Calculated properties

Compound & Space group & Method & Result \\
\hline
monoclinic Tl$_2$OHCl & P2$_1$/m, no. 11 & r2SCAN+rVV10 & mean atomic volume 20.7 Å3/atom \\
PdPtB & Cm & HISS & theoretical E$_g$ 0.00 eV \\